DFT results

Sc3Cu3GeSi2 [P-62m, No. 189] by r2SCAN meta-GGA → distance to the convex hull 11 meV/atom, energy of cohesion 4.80 eV/atom, total density of states (TDOS) at E_F 0.17 per eV per atom, bare Sommerfeld coefficient 3.51 mJ/(mol K²), crystallographic density D_x 5.34 g/cm³
CaRh2Al2 [P4/mbm, No. 127] by r2SCAN meta-GGA → distance to the convex hull 88 meV/atom, energy of cohesion 4.87 eV/atom, total density of states (TDOS) at E_F 0.27 per eV per atom, bare Sommerfeld coefficient 3.20 mJ/(mol K²), crystallographic density D_x 6.18 g/cm³
Zr3Ru5Si2 [P4/mbm] by r2SCAN meta-GGA → distance to the convex hull 0.0 meV/atom, energy of cohesion 6.59 eV/atom, total density of states (TDOS) at E_F 0.19 per eV per atom, bare Sommerfeld coefficient 4.4 mJ/(mol K²), crystallographic density D_x 8.79 g/cm³
ScVPt6 [P4/mmm, No. 123] by r2SCAN meta-GGA → distance to the convex hull 2 meV/atom, energy of cohesion 6.17 eV/atom, total density of states (TDOS) at E_F 0.58 per eV per atom, bare Sommerfeld coefficient 10.96 mJ/(mol K²), crystallographic density D_x 17.22 g/cm³, ΔE_f with SOC -0.798 eV/atom
TiV3N4 [Pm-3m] by r2SCAN meta-GGA → distance to the convex hull 70 meV/atom, energy of cohesion 6.16 eV/atom, total density of states (TDOS) at E_F 0.49 per eV per atom, bare Sommerfeld coefficient 9.20 mJ/(mol K²), crystallographic density D_x 5.84 g/cm³
Li2IrO4 [C2/m, No. 12] by r2SCAN meta-GGA → distance to the convex hull 57 meV/atom, energy of cohesion 4.45 eV/atom, total density of states (TDOS) at E_F 0.21 per eV per atom, bare Sommerfeld coefficient 3.43 mJ/(mol K²), crystallographic density D_x 5.80 g/cm³, ΔE_f with SOC -1.382 eV/atom
CaInAl [P-6m2] by r2SCAN meta-GGA → distance to the convex hull 89 meV/atom, energy of cohesion 3.08 eV/atom, total density of states (TDOS) at E_F 0.41 per eV per atom, bare Sommerfeld coefficient 2.88 mJ/(mol K²), crystallographic density D_x 4.07 g/cm³
CaMg3Ga4 [P4/mmm, No. 123] by r2SCAN meta-GGA → distance to the convex hull 102 meV/atom, energy of cohesion 2.55 eV/atom, total density of states (TDOS) at E_F 0.32 per eV per atom, bare Sommerfeld coefficient 6.08 mJ/(mol K²), crystallographic density D_x 4.09 g/cm³
Y2Bi [Pnma, No. 62] by r²SCAN+rVV10 → distance to the convex hull 47 meV/atom, energy of cohesion 4.49 eV/atom, total density of states (TDOS) at E_F 0.49 per eV per atom, bare Sommerfeld coefficient 3.45 mJ/(mol K²), crystallographic density D_x 7.25 g/cm³, ΔE_f with SOC -0.718 eV/atom
Sc2RuZn2 [I4/mmm, No. 139] by r2SCAN meta-GGA → distance to the convex hull 44 meV/atom, energy of cohesion 3.92 eV/atom, total density of states (TDOS) at E_F 0.28 per eV per atom, bare Sommerfeld coefficient 3.35 mJ/(mol K²), crystallographic density D_x 6.30 g/cm³
Ta2Ga [I4/mcm, No. 140] by r2SCAN meta-GGA → distance to the convex hull 0.0 meV/atom, energy of cohesion 6.56 eV/atom, total density of states (TDOS) at E_F 0.46 per eV per atom, bare Sommerfeld coefficient 3.27 mJ/(mol K²), crystallographic density D_x 14.26 g/cm³, ΔE_f with SOC -0.317 eV/atom
Hf2Ni6Pt [C2/m, No. 12] by r2SCAN meta-GGA → distance to the convex hull 81 meV/atom, energy of cohesion 5.63 eV/atom, total density of states (TDOS) at E_F 0.75 per eV per atom, bare Sommerfeld coefficient 15.93 mJ/(mol K²), crystallographic density D_x 12.67 g/cm³, ΔE_f with SOC -0.484 eV/atom
Sc2Hf3N4 [P-3m1] by r2SCAN meta-GGA → distance to the convex hull 11 meV/atom, energy of cohesion 7.03 eV/atom, total density of states (TDOS) at E_F 0.34 per eV per atom, bare Sommerfeld coefficient 7.20 mJ/(mol K²), crystallographic density D_x 9.84 g/cm³, ΔE_f with SOC -1.886 eV/atom
Pt9SnSb2 [P2/m] by r2SCAN meta-GGA → distance to the convex hull 106 meV/atom, energy of cohesion 5.16 eV/atom, total density of states (TDOS) at E_F 0.47 per eV per atom, bare Sommerfeld coefficient 13.3 mJ/(mol K²), crystallographic density D_x 17.53 g/cm³, ΔE_f with SOC -0.161 eV/atom
V2CoB2 [P4/mbm, No. 127] by r2SCAN meta-GGA → distance to the convex hull 42 meV/atom, energy of cohesion 5.98 eV/atom, total density of states (TDOS) at E_F 0.36 per eV per atom, bare Sommerfeld coefficient 4.25 mJ/(mol K²), crystallographic density D_x 6.51 g/cm³
Ti4ZnGaC2 [P-6m2, No. 187] by r2SCAN meta-GGA → distance to the convex hull 39 meV/atom, energy of cohesion 5.52 eV/atom, total density of states (TDOS) at E_F 0.45 per eV per atom, bare Sommerfeld coefficient 8.56 mJ/(mol K²), crystallographic density D_x 5.33 g/cm³
Zr2CoCuGe2 [P3m1, No. 156] by r2SCAN meta-GGA → distance to the convex hull 14 meV/atom, energy of cohesion 5.28 eV/atom, total density of states (TDOS) at E_F 0.11 per eV per atom, bare Sommerfeld coefficient 1.56 mJ/(mol K²), crystallographic density D_x 7.77 g/cm³
La2ZnGa [P4/mmm] by r2SCAN meta-GGA → distance to the convex hull 37 meV/atom, energy of cohesion 3.52 eV/atom, total density of states (TDOS) at E_F 1.15 per eV per atom, bare Sommerfeld coefficient 10.88 mJ/(mol K²), crystallographic density D_x 6.42 g/cm³
Y2RhIr4Ge3 [P-4m2, No. 115] by r2SCAN meta-GGA → distance to the convex hull 81 meV/atom, energy of cohesion 6.14 eV/atom, total density of states (TDOS) at E_F 0.43 per eV per atom, bare Sommerfeld coefficient 10.2 mJ/(mol K²), crystallographic density D_x 11.89 g/cm³, ΔE_f with SOC -0.744 eV/atom
Ti3SnN [Cmcm, No. 63] by r2SCAN meta-GGA → distance to the convex hull 0.0 meV/atom, energy of cohesion 5.50 eV/atom, total density of states (TDOS) at E_F 0.62 per eV per atom, bare Sommerfeld coefficient 7.30 mJ/(mol K²), crystallographic density D_x 6.14 g/cm³, ΔE_f with SOC -1.077 eV/atom
LaRu2AlC [Cmcm, No. 63] by r2SCAN meta-GGA → distance to the convex hull 39 meV/atom, energy of cohesion 5.98 eV/atom, total density of states (TDOS) at E_F 0.80 per eV per atom, bare Sommerfeld coefficient 9.35 mJ/(mol K²), crystallographic density D_x 7.52 g/cm³
Mo2Pd9Cu [P4/mmm, No. 123] by r2SCAN meta-GGA → distance to the convex hull 59 meV/atom, energy of cohesion 4.37 eV/atom, total density of states (TDOS) at E_F 0.53 per eV per atom, bare Sommerfeld coefficient 15.0 mJ/(mol K²), crystallographic density D_x 11.42 g/cm³
Nd2Fe15Al2 [R-3m, No. 166] by r2SCAN meta-GGA → distance to the convex hull 102 meV/atom, total density of states (TDOS) at E_F 0.79 per eV per atom, bare Sommerfeld coefficient 35.3 mJ/(mol K²), crystallographic density D_x 7.16 g/cm³, total magnetic moment without the 4f contribution 37.11 μB per formula unit
Ag4PoSe [Amm2] by r2SCAN meta-GGA → distance to the convex hull 43 meV/atom, energy of cohesion 2.72 eV/atom, total density of states (TDOS) at E_F 0.013 per eV per atom, bare Sommerfeld coefficient 0.18 mJ/(mol K²), crystallographic density D_x 8.50 g/cm³, ΔE_f with SOC 0.002 eV/atom